DFT results

PET-MAD-S 1.6 (machine-learned potential) gives In2GaAs3 (F222) a cell volume V of 636.1 Å³ and a number of atoms in the cell of 24. DFT (LDA) gives CoAg (P-6m2) a cell volume V (2 atoms) of 26.54 Å³. DFT-PBE gives LaAgOS (P4/nmm) a cell volume V (Z = 2) of 151.9 Å³. SevenNet-0 (machine-learned potential) predicts that CoAuAl (P3m1) has a cell volume V (Z = 1) of 43.13 Å³ and a volume per atom of 14.38 Å³. DFT-r2SCAN predicts that CsY2TlTe4 (P-6m2) has a cell volume V of 298.6 Å³ and a number of formula units Z of 1. AM05 gives Ag4SnSb (P4/mmm) a cell volume V of 116.7 Å³ and a number of atoms in the cell of 6. rev-vdW-DF2 predicts that NbTiSnS6 (P3m1) has a cell volume V of 182.4 Å³ and a number of atoms in the cell of 9. PET-OMat-S (machine-learned potential) predicts that ZrMoSi (Fmmm) has a cell volume V of 397.2 Å³ and a number of formula units Z of 8. SCAN+rVV10 gives RuGa2 (Fddd) a cell volume V of 328.9 Å³, a number of atoms in the cell of 24 and a volume per atom of 13.70 Å³. PBE+D3(BJ) gives CdCuO2 (P21/m) a cell volume V (Z = 2) of 102.5 Å³. DFT-r2SCAN predicts that Zr3TiN2 (Amm2) has a cell volume V of 182.0 Å³ and a number of formula units Z of 2. DFT-PBEsol predicts that Ti3IrCo2 (P-3m1) has a cell volume V of 161.2 Å³ and a number of atoms in the cell of 12. r2SCAN+rVV10 gives YAB (YAl3(BO3)4) (R32) a cell volume V (hexagonal axes, 60 atoms) of 536.4 Å³. DFT-r2SCAN predicts that Tm6Ni13Zn3 (R-3m) has a cell volume V (hexagonal axes, Z = 3) of 1001 Å³ and a volume per atom of 15.17 Å³. DFT-r2SCAN gives NiCuAl2 (R3m) a cell volume V (hexagonal axes) of 156.6 Å³ and a number of atoms in the cell of 12. DFT-r2SCAN predicts that Ti (Im-3m) has a cell volume V of 34.36 Å³ and a number of atoms in the cell of 2. MACE-MPA-0 (machine-learned potential) gives Pd2CoPtGe4 (Pm) a cell volume V of 125.3 Å³, a number of atoms in the cell of 8 and a volume per atom of 15.66 Å³. r2SCAN-L predicts that Pd3In2 (P-3m1) has a cell volume V of 96.54 Å³ and a number of formula units Z of 1. DFT-HSE06 predicts that MgBe2S3 (Cc) has a cell volume V of 402.2 Å³ and a number of formula units Z of 4. DFT-r2SCAN gives YAl2 (Fd-3m) a cell volume V (Z = 8) of 484.6 Å³ and a volume per atom of 20.19 Å³. r2SCAN+SOC gives VMo5Ge2 (P-4m2) a cell volume V of 117.7 Å³ and a number of atoms in the cell of 8. DFT-r2SCAN gives Rb2KZnF6 (I4/m) a cell volume V of 342.0 Å³ and a number of formula units Z of 2. DFT-HSE06 predicts that Ti2VCu (P42/mmc) has a cell volume V (8 atoms) of 114.9 Å³. DFT-PBE predicts that K2TiS3 (Cmc21) has a cell volume V (Z = 4) of 655.0 Å³.